Computed values

We ran r2SCAN+rVV10 with HSE06 band edges on the CuRhO₂(101̄4) (R3̄m)/BAs(110) (F4̄3m) heterojunction and found that its valence band offset ΔE_v (positive if lower in the substrate) is -0.63 eV and its conduction band offset ΔE_c (positive if lower in the substrate) is -0.10 eV.

We ran r2SCAN+rVV10 with HSE06 band edges on the Bi₂Ti₄O₁₁(201) (C2/c)/DyCl₃(001) (Cmcm) heterojunction (remark: 4f levels left out) and found that its valence band offset ΔE_v (positive if lower in the substrate) is 0.27 eV and its conduction band offset ΔE_c (positive if lower in the substrate) is -0.95 eV.

We ran r2SCAN+rVV10 with HSE06 band edges on the ZnS(110) (F4̄3m)/Cu₃TaS₄(110) (P4̄3m) heterojunction and found that its valence band offset ΔE_v (positive if lower in the substrate) is -0.873 eV and its conduction band offset ΔE_c (positive if lower in the substrate) is -0.316 eV.

We ran r2SCAN+rVV10 with HSE06 band edges on the MnSe(100) (Fm3̄m)/GdTaO₄(001) (P2/c) heterojunction (remark: 4f levels left out) and found that its valence band offset ΔE_v (positive if lower in the substrate) is 3.64 eV and its conduction band offset ΔE_c (positive if lower in the substrate) is 0.231 eV.

We ran r2SCAN+rVV10 with HSE06 band edges on the Ba₂MgWO₆(110) (Fm3̄m)/MgB₇(010) (Imma) heterojunction and found that its valence band offset ΔE_v (positive if lower in the substrate) is -3.09 eV and its conduction band offset ΔE_c (positive if lower in the substrate) is -0.954 eV.

When the NiF₂(101) (P4₂/mnm)/AlTaO₄(001) (Pbcn) heterojunction, lattice match 3 is calculated with r2SCAN+rVV10 with HSE06 band edges, the valence band offset ΔE_v (positive if lower in the substrate) is -0.234 eV and the conduction band offset ΔE_c (positive if lower in the substrate) is 0.772 eV.

We ran r2SCAN+rVV10 with HSE06 band edges on the C(110) (Fd3̄m)/Ge(110) (Fd3̄m) heterojunction, lattice match 4 and found that its valence band offset ΔE_v (positive if lower in the substrate) is -0.572 eV and its conduction band offset ΔE_c (positive if lower in the substrate) is 4.06 eV.

We ran r2SCAN+rVV10 with HSE06 band edges on the Si(100) (Fd3̄m)/AlAs(110) (F4̄3m) heterojunction and found that its valence band offset ΔE_v (positive if lower in the substrate) is 0.572 eV and its conduction band offset ΔE_c (positive if lower in the substrate) is -0.292 eV.

When the NiWO₄(120) (P2/c)/HfO₂(110) (Fm3̄m) heterojunction is calculated with r2SCAN+rVV10 with HSE06 band edges, the valence band offset ΔE_v (positive if lower in the substrate) is -0.04 eV and the conduction band offset ΔE_c (positive if lower in the substrate) is -1.59 eV.

When the CuBr(110) (F4̄3m)/ZnSnAs₂(110) (I4̄2d) heterojunction is calculated with r2SCAN+rVV10 with HSE06 band edges (remark: not checked against measurements), the valence band offset ΔE_v (positive if lower in the substrate) is -0.60 eV and the conduction band offset ΔE_c (positive if lower in the substrate) is 0.95 eV.

When the InAs(111)A (F4̄3m)/GeSb₂Te₄(0001) (R3̄m) heterojunction is calculated with r2SCAN+rVV10 with HSE06 band edges, the valence band offset ΔE_v (positive if lower in the substrate) is 0.240 eV.

We ran r2SCAN+rVV10 with HSE06 band edges on the CdS(110) (F4̄3m)/Lu₂O₃(110) (Ia3̄) heterojunction and found that its valence band offset ΔE_v (positive if lower in the substrate) is 0.96 eV and its conduction band offset ΔE_c (positive if lower in the substrate) is -2.65 eV.